crystal; space group; method; result
Mg2LaAg2; I4/mmm; HSE06 hybrid DFT; "unit cell volume 242.4 Å³; number of atoms in the cell 10"
orthorhombic Al2GaSb3; No. 44; r2SCAN+SOC; "unit cell volume 351.2 Å³; number of formula units Z 2"
cubic InRu2Ta; No. 225; SOGGA11; "unit cell volume 261.1 Å³; number of formula units Z 4"
orthorhombic TiRh3; No. 59; PET-MAD-S 1.6 (machine-learned potential); "unit cell volume 112.9 Å³; number of atoms in the cell 8"
trigonal MoW2S2Se4; No. 156; rev-vdW-DF2; unit cell volume (9 atoms) 182.2 Å³
HfPb5C3Ge3; P3m1; PET-OMat-S (machine-learned potential); unit cell volume (12 atoms) 288.3 Å³
moëloite (Pb6Sb6S17); -; r2SCAN meta-GGA; "unit cell volume (Z = 2) 1471 Å³; volume per atom 25.37 Å³"
cubic PtCuSb; No. 216; GGA-PBEsol; "unit cell volume 223.0 Å³; number of formula units Z 4"
tetragonal SnNd2Te; No. 141; HSE06 hybrid DFT; unit cell volume (Z = 4) 519.0 Å³
orthorhombic Al4AsBi3; No. 25; HSE06 hybrid DFT; "unit cell volume 235.8 Å³; number of formula units Z 1; volume per atom 29.47 Å³"
trigonal cesium hexabromoselenate (Cs2SeBr6); No. 164; r2SCAN+rVV10; "unit cell volume 306.3 Å³; number of formula units Z 1; volume per atom 34.03 Å³"
AgNaCdSiS4; I-4; r2SCAN meta-GGA; unit cell volume (Z = 2) 370.2 Å³
rhombohedral B2PSb; No. 160; r2SCAN meta-GGA; unit cell volume (hexagonal axes, 24 atoms) 356.1 Å³
rhombohedral Na5SiP3O12; No. 155; r2SCAN meta-GGA; "unit cell volume (hexagonal axes) 1415 Å³; number of atoms in the cell 126"
monoclinic CuYTe2; No. 8; HSE12; unit cell volume (8 atoms) 228.7 Å³
orthorhombic AlInSrO4; No. 63; r2SCAN meta-GGA; unit cell volume (28 atoms) 373.2 Å³
cubic magnesium metavanadate (MgV2O6); No. 225; r2SCAN meta-GGA; unit cell volume (36 atoms) 396.8 Å³
paraguanajuatite (bismuth selenide); -; DFT-LDA; unit cell volume (hexagonal axes, Z = 3) 405.3 Å³
tetragonal InLi2ICl2; No. 121; GGA-PBEsol; "unit cell volume 616.3 Å³; number of formula units Z 4; volume per atom 25.68 Å³"
HfAs; R3m; r2SCAN meta-GGA; "unit cell volume (hexagonal axes) 237.3 Å³; number of formula units Z 6"
rhombohedral FeFrF6; No. 148; r2SCAN+U; "unit cell volume (hexagonal axes) 418.8 Å³; number of atoms in the cell 24"
orthorhombic Hf2Ge3Sb; No. 63; r2SCAN meta-GGA; unit cell volume (24 atoms) 460.6 Å³
tetragonal Zn4Pd3Mn; No. 123; GGA-PBEsol; "unit cell volume (8 atoms) 108.4 Å³; volume per atom 13.54 Å³"
monoclinic NpGeAs; No. 11; r2SCAN meta-GGA; unit cell volume (Z = 2) 140.8 Å³